Calculated properties

Q: What does PBEsol give for rhombohedral LaGaO3?
A: The conventional cell volume (hexagonal axes) is 351.1 Å³ and the number of formula units Z is 6.

Task: estimate the SCAN+rVV10 result for SmSnO in P4/nmm.
Answer: volume of the unit cell 129.1 Å³, number of atoms in the cell 6 and volume per atom 21.52 Å³

Q: What does HSE06 give for MgMoO4 in P-1?
A: The volume of the conventional unit cell (12 atoms) is 130.7 Å³ and the volume per atom is 10.89 Å³.

Task: estimate the r²SCAN result for Sc3HfCo4 in Pmmm.
Answer: unit cell volume 124.3 Å³ and number of formula units Z 1

Task: estimate the r²SCAN result for LaZnPO in P4/nmm.
Answer: unit cell volume 145.1 Å³, number of atoms in the cell 8 and volume per atom 18.14 Å³

Task: estimate the Stillinger-Weber (force field) result for HgZn2SeTe2 in P3m1.
Answer: unit cell volume (6 atoms) 169.7 Å³

Q: What does PBE+D3(BJ) give for ZrPtSe2Te2 in Pm?
A: The cell volume is 143.7 Å³ and the number of atoms in the cell is 6.

Q: What does r²SCAN+rVV10 give for SnMoO5 in P2_1?
A: The cell volume is 332.9 Å³, the number of atoms in the cell is 28 and the volume per atom is 11.89 Å³.

Q: What does r²SCAN give for Mg6AlGe in P4/mmm?
A: The unit cell volume is 160.6 Å³ and the number of atoms in the cell is 8.

Task: estimate the SevenNet-0 (machine-learned potential) result for CsCl-type TiAu.
Answer: unit-cell volume (2 atoms) 35.16 Å³

Q: What does PBEsol give for LiGa in Fd-3m?
A: The volume of the unit cell (Z = 8) is 231.6 Å³.

Q: What does WC give for KAgZnSeS in P-1?
A: The conventional cell volume (Z = 2) is 246.4 Å³.